Calculations on Na2LuIO6 in P21/c with PBE yield a density of 5.79 g/cm³, an energy above competing phases of -28 meV/atom and a cohesive energy of 4.26 eV/atom.
With r2SCAN, we obtain for BaCaF4 in R-3m a density of 4.23 g/cm³, an energy above competing phases of 61 meV/atom and a cohesive energy of 5.43 eV/atom.
Calculations on LaSiBO5 stillwellite in P31 with r2SCAN yield a density of 4.64 g/cm³, an energy above competing phases of -26 meV/atom and a cohesive energy of 6.87 eV/atom.
Calculations on Gd2RhAl3 in P63/mmc with PBE yield a density of 7.01 g/cm³, an energy above competing phases of -1 meV/atom, a cohesive energy of 4.61 eV/atom and a states at Fermi level of 0.61 per eV per atom.
With r²SCAN+rVV10, we obtain for Pb2Sn2S3I2 in P-3m1 a density of 6.16 g/cm³, an energy above competing phases of 71 meV/atom and a cohesive energy of 3.37 eV/atom.
With r²SCAN+U, we obtain for Li4CrCl6F in F-43m a density of 2.04 g/cm³ and an energy above competing phases of 46 meV/atom.
As measured, CuBr (F-43m) has a density of 5.132 g/cm³ (γ, 289 K, pycnometry) and a cohesive energy of 2.9 eV per atom. Calculations on γ-CuBr in F-43m with r2SCAN yield a density of 5.27 g/cm³, an energy above competing phases of 48 meV/atom and a cohesive energy of 2.94 eV/atom.
With r2SCAN, we obtain for Hg4TaCl6 in P-31m a density of 6.92 g/cm³, an energy above competing phases of 23 meV/atom, a cohesive energy of 2.58 eV/atom and a states at Fermi level of 0.15 per eV per atom.